{"formula": "Ge9C", "sg": "R3m", "xc": "HSE06 hybrid DFT", "cell volume V (hexagonal axes) [Å³]": 622.6, "number of formula units Z": 3}
{"formula": "Ru2Co2NiAl5", "sg": "R-3m", "xc": "DFT (PBEsol)", "cell volume V (hexagonal axes) [Å³]": 363.7, "number of atoms in the cell": 30}
{"formula": "Fr6H2BrCl3", "sg": "Cm", "xc": "HISS", "unit cell volume (24 atoms) [Å³]": 1025, "volume per atom [Å³]": 42.69}
{"formula": "AuW4GeC2", "sg": "P-6m2", "xc": "rMS-RPBEl", "cell volume V [Å³]": 108.4, "number of formula units Z": 1}
{"formula": "Ag3SbS3", "sg": "P21/c", "xc": "HSE06 hybrid DFT", "cell volume V [Å³]": 646.5, "number of atoms in the cell": 28}
{"formula": "Bi8Mo7Se14S12", "sg": "P1", "xc": "r2SCAN+rVV10", "cell volume (Z = 1) [Å³]": 1015, "volume per atom [Å³]": 24.75}
{"formula": "In5GaAs6", "sg": "P31m", "xc": "r2SCAN meta-GGA", "unit cell volume (Z = 1) [Å³]": 329.4}
{"formula": "BaFe(CN)3", "sg": "P63/m", "xc": "r2SCAN+rVV10", "cell volume (16 atoms) [Å³]": 224.5, "volume per atom [Å³]": 14.03}